Computed values

Calculations on Tl4BaV2O8 (space group Cmc2_1) with r²SCAN yield a unit cell volume of 1187 Å³ and a number of atoms in the cell of 60.
Calculations on TaRuCoCu (space group Pmmm) with r²SCAN yield a unit cell volume of 53.27 Å³, a number of atoms in the cell of 4 and a volume per atom of 13.32 Å³.
Calculations on ZrFe5 (space group F-43m) with r2SCAN+rVV10 yield a unit cell volume (24 atoms) of 321.9 Å³.
With r2SCAN+rVV10, we obtain for Pb2ZnO2BrCl (space group Cm) a unit cell volume of 287.6 Å³ and a number of atoms in the cell of 14.
Calculations on Ni2CuInBi (space group P3m1) with SevenNet-0 (machine-learned potential) yield a unit cell volume (5 atoms) of 87.03 Å³.
Calculations on Hf3Zn (space group Pmm2) with GGA-PBE yield a unit cell volume (4 atoms) of 82.84 Å³.
Calculations on ScCuIn (space group P63/mmc) with r²SCAN yield a unit cell volume of 112.3 Å³, a number of formula units Z of 2 and a volume per atom of 18.71 Å³.
Calculations on Ba4In4As3P (space group Pm) with r²SCAN yield a unit cell volume of 381.2 Å³, a number of formula units Z of 1 and a volume per atom of 31.76 Å³.
Calculations on Ca2AgMg (space group Amm2) with SevenNet-l3i5 (machine-learned potential) yield a unit cell volume (Z = 2) of 237.5 Å³ and a volume per atom of 29.69 Å³.
Calculations on Ca4Bi2O9 (space group R32) with r²SCAN yield a unit cell volume (hexagonal axes) of 1346 Å³ and a number of formula units Z of 6.
With r²SCAN, we obtain for Pd3Cu2 (space group R-3m) a unit cell volume (hexagonal axes, Z = 3) of 205.3 Å³ and a volume per atom of 13.68 Å³.
Calculations on KCuGaO3 (space group C2/c) with r²SCAN yield a unit cell volume (24 atoms) of 323.8 Å³.
Calculations on TlTiSe2 (space group R3m) with r2SCAN+rVV10 yield a unit cell volume (hexagonal axes, Z = 3) of 280.6 Å³.
With GGA-PBEsol, we obtain for Sn3PtS8 (space group R-3m) a unit cell volume (hexagonal axes, 36 atoms) of 811.0 Å³ and a volume per atom of 22.53 Å³.
Calculations on Ag2Au2Ge (space group C2/m) with r²SCAN yield a unit cell volume (20 atoms) of 354.4 Å³.
With GGA-PBEsol, we obtain for ZrZnGa2 (space group P4/mmm) a unit cell volume of 64.85 Å³ and a number of formula units Z of 1.